1. Sc3Se2S in Immm, #71: WC (remark: doubtful: it includes the strain energy of another functional's geometry) formation energy -1.80 eV/atom
2. ScCoxPt1−xSi (x = 0.25) in Pnma, #62, random solid solution: DFT (r2SCAN) formation energy -1.13 eV/atom
3. lithium iron tungsten oxide (Li2FeWO6) in P1, #1: r²SCAN+U formation energy -1.97 eV/atom
4. BaGe(AsO4)2 in C2/m, #12: hybrid DFT (HSE06) formation energy -1.79 eV/atom
5. rubidium terbium neptunium sulfide (Rb4Tb3NpS8) in R-3m, #166: r²SCAN+rVV10 formation energy -2.11 eV/atom
6. GaSbTe in R-3m, #166: HSE06+D3 formation energy -0.22 eV/atom
7. TaNbAsN in Pmm2, #25: vdW-DF3-opt1 formation energy -0.68 eV/atom
8. ruthenium tantalum germanide (Ru2TaGe) in I4/mmm, #139: DFT (r2SCAN) formation energy -0.36 eV/atom
9. barium strontium tin oxide (BaSr2SnO5) in Immm, #71: DFT (r2SCAN) formation energy -2.69 eV/atom
10. cubic Laves phase ytterbium dialuminide: HSEsol formation energy -0.39 eV/atom
11. rubidium actinium plutonium oxide (Rb3AcPu2O9) in P-3m1, #164: DFT (r2SCAN) formation energy -2.67 eV/atom
12. Zn8SSe2Te5 in Pmm2: DFT (PBEsol) formation energy -0.49 eV/atom
13. iridium nickel phosphide (IrNiP) in P4/nmm, #129: DFT (PBEsol) formation energy -0.47 eV/atom
14. strontium yttrium selenide (SrY2Se3) in Immm, #71: r²SCAN+rVV10 formation energy -2.12 eV/atom
15. CrSeI in Cmcm: r²SCAN+rVV10 formation energy -0.73 eV/atom
16. La-Rh-In compound La6RhIn3 in Pnnm, #58: DFT (r2SCAN) formation energy -0.54 eV/atom